{"compound": "NiZnSn2O6", "space_group": "R3, #146", "method": "GGA-PBEsol", "C44 [GPa]": 53.84, "largest atomic spin magnetic moment [μB]": 1.570, "ν_VRH": 0.335, "longitudinal sound speed in the polycrystalline material [km s⁻¹]": 6.158, "transverse acoustic velocity vT in polycrystalline form [km s⁻¹]": 3.069, "θD from elastic constants [K]": 458.3}